First-principles data

compound	symmetry	system	theory	average distance from Cd to its 12 nearest neighbors [Å]
InCdPt10	Cmmm	1/1 superlattice	DFT-r2SCAN	2.833